Simulation summary

[r²SCAN] V2NpCsO8 in C2/m, #12: net magnetization = 0.097 T